First-principles data

DFT-r2SCAN predicts that the (100) surface of Ac5Rh2 [C2/c] has a work function of 2.5 eV.

DFT-r2SCAN predicts that the (11-20) surface of TaMo3C2N2 [P-6m2] (5.8 Å film) has a work function of 4.0 eV.

MS1 predicts that a (10-10) slab of rhombohedral Mg-In compound Mg5In [R32] (9.5 Å film) has a work function of 3.5 eV.

r2SCAN+rVV10 predicts that a (1 1 1) slab of orthorhombic Lu-Pd compound LuPd [Cmcm] has a work function of 3.7 eV.

DFT-PBEsol gives a (100) film of Pd4Au4Ag (about 8 Å thick (on the ordered crystal's own axes), with Li for the outermost Au) a work function of 3.7 eV.

DFT-HSE06 predicts that a (10-11) slab of rhombohedral Ag-Cu-Sn compound AgCu2Sn4 [R-3m] (11.2 Å film) has a work function of 4.3 eV.

DFT-r2SCAN gives a (10-10) slab of trigonal titanium aluminum carbide Ti6Al2C [P-3m1] a work function of 4.3 eV.

DFT-r2SCAN gives the (001) surface of BaIrZnGa2 [P4/mmm] (ending in IrGa2 over BaZn) a work function of 4.7 eV.